Simulation summary

Crystal	Symmetry	Theory	Maximum local magnetic moment [Bohr magnetons]	Magnetization [T]	Modulus of the electron spin polarization P(E_F) [%]	Energy advantage of parallel spin alignment over the best alternative arrangement [meV per magnetic atom]
MnNi₂Zn₂	P4/m, #83	r²SCAN	3.67	0.73	0.0	54